Calculations on Pd6Ga2O9 in F222, no. 22 with Meep, on r2SCAN with the gap of HSE06 yield an extinction ratio of the wire-grid polarizer at 193 nm of 42.0 dB and a TM transmittance of the wire grid at 193 nm of 19 %.